With r²SCAN+U, we obtain for TaFeMn₂O₆ in R3 an energy above the convex hull of 29 meV atom⁻¹, a D_calc of 6.59 g/cm³ and a formation energy E_f calculated with spin–orbit coupling (SOC) of -2.369 eV/atom.
With r²SCAN+U, we obtain for RuCrCa₂O₆ in C2/m an energy above the convex hull of 17 meV atom⁻¹ and a D_calc of 4.93 g/cm³.
Calculations on C9H6O4 in P21/c with r²SCAN+rVV10 yield an energy above the convex hull of 270 meV atom⁻¹, a cohesion energy of 5.33 eV/atom and a D_calc of 1.71 g/cm³.
With r²SCAN+rVV10, we obtain for CuAs₂Cl in R3m an energy above the convex hull of 92 meV atom⁻¹, a cohesion energy of 3.17 eV/atom and a D_calc of 5.06 g/cm³.
With r2SCAN meta-GGA, we obtain for NdOsH5 in Cmcm (remark: 4f levels left out) an energy above the convex hull of 0.0 meV atom⁻¹, a D_calc of 8.54 g/cm³ and a formation energy E_f calculated with spin–orbit coupling (SOC) of -0.486 eV/atom.
Calculations on Cu₃Ag₂F₈ in P1̄ with r²SCAN+U yield an energy above the convex hull of 33 meV atom⁻¹ and a D_calc of 5.25 g/cm³.
Calculations on MnCa₂P₂ in Ibam with r2SCAN meta-GGA yield an energy above the convex hull of 0.0 meV atom⁻¹, a cohesion energy of 4.02 eV/atom and a D_calc of 2.96 g/cm³.
Calculations on Gd₃Si₂O₆Cl₅ in C2/m with r2SCAN meta-GGA yield an energy above the convex hull of 2 meV atom⁻¹, a cohesion energy of 5.86 eV/atom and a D_calc of 4.16 g/cm³.
With r²SCAN+rVV10, we obtain for Cs3NdDy2Te6 in C2/m (remark: 4f levels left out) an energy above the convex hull of 3 meV atom⁻¹, a D_calc of 5.73 g/cm³ and a formation energy E_f calculated with spin–orbit coupling (SOC) of -1.654 eV/atom.
With r²SCAN+rVV10, we obtain for PuLiCsCl₄ in P2₁/m an energy above the convex hull of 28 meV atom⁻¹, a cohesion energy of 3.87 eV/atom, a D_calc of 4.71 g/cm³ and a formation energy E_f calculated with spin–orbit coupling (SOC) of -2.210 eV/atom.
Calculations on Cd₂MgO₃ in P3̄m1 with r2SCAN meta-GGA yield an energy above the convex hull of 52 meV atom⁻¹, a cohesion energy of 3.84 eV/atom and a D_calc of 6.97 g/cm³.
With r²SCAN+rVV10, we obtain for AuVO4 in Cc an energy above the convex hull of 137 meV atom⁻¹, a cohesion energy of 4.75 eV/atom, a D_calc of 5.77 g/cm³ and a formation energy E_f calculated with spin–orbit coupling (SOC) of -1.412 eV/atom.
With r²SCAN+rVV10, we obtain for LuO₂H₂Br in Pnma an energy above the convex hull of 0.0 meV atom⁻¹, a cohesion energy of 4.92 eV/atom and a D_calc of 6.61 g/cm³.
Calculations on PaFeGe₂O₈ in I4̄m2 with r²SCAN+U yield an energy above the convex hull of 127 meV atom⁻¹, a D_calc of 6.37 g/cm³ and a formation energy E_f calculated with spin–orbit coupling (SOC) of -2.348 eV/atom.
Calculations on Ag₂Y₂Se₃S in Cm with r2SCAN meta-GGA yield an energy above the convex hull of 11 meV atom⁻¹, a cohesion energy of 4.53 eV/atom and a D_calc of 5.75 g/cm³.
Calculations on RhZnY₂O₆ in P2₁/c with r2SCAN meta-GGA yield an energy above the convex hull of 39 meV atom⁻¹, a cohesion energy of 5.75 eV/atom and a D_calc of 6.43 g/cm³.
With r2SCAN meta-GGA, we obtain for KOCN in Ima2 an energy above the convex hull of 53 meV atom⁻¹, a cohesion energy of 5.11 eV/atom and a D_calc of 2.11 g/cm³.
With r2SCAN meta-GGA, we obtain for Na2SiP2 in Ibam an energy above the convex hull of 0.0 meV atom⁻¹, a cohesion energy of 3.24 eV/atom and a D_calc of 2.08 g/cm³.
Calculations on NpK₄O₅ in P1̄ with r²SCAN+U yield an energy above the convex hull of 0.0 meV atom⁻¹ and a D_calc of 4.43 g/cm³.
Calculations on C₄H₄ClN₃ in Cmce with r²SCAN+rVV10 yield an energy above the convex hull of 263 meV atom⁻¹, a cohesion energy of 4.75 eV/atom and a D_calc of 1.73 g/cm³.
With r²SCAN+rVV10, we obtain for Mg₃Cd₂O₆H₂ in P3̄m1 an energy above the convex hull of 45 meV atom⁻¹, a cohesion energy of 4.32 eV/atom and a D_calc of 5.07 g/cm³.
With r²SCAN+U+rVV10, we obtain for Os₂MnF₁₂ in P1̄ an energy above the convex hull of 0.0 meV atom⁻¹, a D_calc of 5.57 g/cm³ and a formation energy E_f calculated with spin–orbit coupling (SOC) of -2.191 eV/atom.
With r²SCAN+U, we obtain for Pu₃KRb₂O₁₂ in R3̄m an energy above the convex hull of 54 meV atom⁻¹ and a D_calc of 5.98 g/cm³.
With r²SCAN+rVV10, we obtain for Gd2Ag2TeSe3 in Cm an energy above the convex hull of 74 meV atom⁻¹, a cohesion energy of 4.50 eV/atom, a D_calc of 7.17 g/cm³ and a formation energy E_f calculated with spin–orbit coupling (SOC) of -1.307 eV/atom.